Computed values

Compound & Symmetry & Theory & Result \\
\hline
LiGa$_{2}$SbO$_{6}$ & C2/c, monoclinic & r²SCAN & conventional cell volume 442.4 Å³; number of atoms in the cell 40; volume per atom 11.06 Å³ \\
InAlAs$_{2}$ & F$\bar{4}$3m, cubic & PBEsol & conventional cell volume 1627 Å³; number of formula units Z 16 \\
Ag$_{2}$HgO$_{2}$ & I4$_{1}$/a, tetragonal & r²SCAN & conventional cell volume (40 atoms) 694.0 Å³ \\
Al$_{5}$Co$_{2}$MnPtIr & Pm, monoclinic & PBEsol & conventional cell volume 124.4 Å³; number of formula units Z 1 \\
KPdPS$_{4}$ & I4/mcm, tetragonal & r2SCAN+rVV10 & conventional cell volume (Z = 4) 742.0 Å³; volume per atom 26.50 Å³ \\
K$_{2}$SCl$_{4}$Br$_{2}$ & I4/mmm, tetragonal & PBEsol & conventional cell volume (Z = 2) 476.7 Å³; volume per atom 26.49 Å³ \\
Sb2Te3 & C2/m & optB86b-vdW & conventional cell volume 656.6 Å³; number of formula units Z 4 \\
Cu$_{3}$SbSe$_{4}$ & P$\bar{4}$3m, cubic & PET-OMat-S (machine-learned potential) & conventional cell volume 186.3 Å³; number of atoms in the cell 8 \\
SnGe & F$\bar{4}$3m, cubic & revPBE & conventional cell volume 250.8 Å³; number of formula units Z 4; volume per atom 31.35 Å³ \\
Zn$_{2}$GeSe$_{4}$ & I$\bar{4}$2m, tetragonal & PET-MAD-S 1.6+D3(BJ) (machine-learned potential) & conventional cell volume (Z = 2) 335.9 Å³; volume per atom 23.99 Å³ \\
cubic CaSnO$_{3}$ & - & rigid-ion Morse (force field) & conventional cell volume 64.70 Å³; number of formula units Z 1 \\
Cs & P63/mmc & r²SCAN & conventional cell volume 249.3 Å³; number of atoms in the cell 2 \\
MgIn$_{2}$Ga$_{2}$ & P4/mbm, tetragonal & PET-MAD-S 1.6 (machine-learned potential) & conventional cell volume (Z = 2) 220.2 Å³; volume per atom 22.02 Å³ \\
Cu2PrP2 & P4/nmm & PBEsol & conventional cell volume 156.0 Å³; number of formula units Z 2 \\
Ga2InSSeTe & Cm, monoclinic & rVV10 & conventional cell volume 682.9 Å³; number of atoms in the cell 24 \\
KLiTl$_{2}$O$_{2}$ & Cm, monoclinic & PBEsol & conventional cell volume 252.3 Å³; number of formula units Z 2 \\
Ba$_{2}$CuZnSn$_{2}$ & P$\bar{6}$m2, hexagonal & optB88-vdW & conventional cell volume (Z = 1) 192.6 Å³ \\
CoRh$_{3}$Si$_{8}$ & P422, tetragonal & HSE06 & conventional cell volume 159.9 Å³; number of atoms in the cell 12 \\
AgZnCdAlS$_{4}$ & I$\bar{4}$, tetragonal & PBEsol & conventional cell volume (16 atoms) 339.9 Å³ \\
Ni$_{6}$MnO$_{8}$ & R$\bar{3}$m, rhombohedral & PET-OMat-S (machine-learned potential) & conventional cell volume (hexagonal axes) 448.5 Å³; number of formula units Z 3 \\
B$_{3}$PAs$_{2}$ & Imm2, orthorhombic & PBEsol & conventional cell volume (12 atoms) 154.8 Å³ \\
Ti$_{3}$MoWRh & I4/mmm, tetragonal & PBEsol & conventional cell volume 361.1 Å³; number of formula units Z 4; volume per atom 15.05 Å³ \\
K$_{2}$Na$_{3}$Br$_{5}$ & C2/m, monoclinic & PBEsol & conventional cell volume 606.3 Å³; number of formula units Z 2; volume per atom 30.31 Å³ \\
Fe$_{4}$Pt$_{3}$Mn & C2/m, monoclinic & r²SCAN & conventional cell volume 221.4 Å³; number of formula units Z 2 \\
ThOHF & R$\bar{3}$m, rhombohedral & r2SCAN+D3(BJ) & conventional cell volume (hexagonal axes) 308.0 Å³; number of formula units Z 6; volume per atom 12.83 Å³ \\
RhCu2 & Cmcm & PBEsol & conventional cell volume (12 atoms) 146.8 Å³ \\
ThHfZr$_{4}$Ge$_{2}$O$_{16}$ & P2, monoclinic & r²SCAN & conventional cell volume 277.9 Å³; number of atoms in the cell 24 \\
Mg$_{2}$HgS$_{3}$ & Cmc2$_{1}$, orthorhombic & r2SCAN+rVV10 & conventional cell volume 563.0 Å³; number of formula units Z 4 \\
Fr$_{2}$KYCl$_{6}$ & Fm$\bar{3}$m, cubic & MS1 & conventional cell volume (Z = 4) 1456 Å³ \\
Pd$_{5}$Au$_{4}$In & Cmmm, orthorhombic & r²SCAN & conventional cell volume 328.0 Å³; number of atoms in the cell 20; volume per atom 16.40 Å³ \\
Na3PrTb2Te6 & C2/m & r2SCAN+rVV10 & conventional cell volume (24 atoms) 765.4 Å³ \\
CaCdSi & P$\bar{6}$2m, hexagonal & r2SCAN+rVV10 & conventional cell volume (Z = 3) 198.2 Å³ \\